* C₁₃H₂₁NO₂S₂ (P2₁, No. 4): HSE06 hybrid DFT calculated band gap 5.03 eV